Calculations on HfV4Ru5 (space group P4/mmm) with r2SCAN meta-GGA yield a mean Bader basin volume V_Bader of Hf of 13.9 Å3, a mean Bader basin volume V_Bader of V of 9.2 Å3 and a mean Bader basin volume V_Bader of Ru of 18.1 Å3.
With r2SCAN+rVV10 shifted to the HSE06 gap, we obtain for BiSeAt (space group P3m1, No. 156) a calculated offset of the absorption onset above the band gap of 0.15 eV, a direct-transition absorption onset at α = 10 × 10⁴ cm⁻¹ of 2.02 eV, a direct absorption coefficient at 589 nm of 13 per μm and a theoretical maximum power conversion efficiency of a 0.5 μm thick solar cell from direct absorption of 22.1 %.